Computed values

Ga4AlSb5 (I-4, No. 82); DFT-PBEsol; cell volume: 573.0 Å³; number of formula units Z: 2
Cd4BeIn2Te8 (I-4m2, No. 119); r²SCAN+rVV10; unit cell volume (Z = 2): 987.0 Å³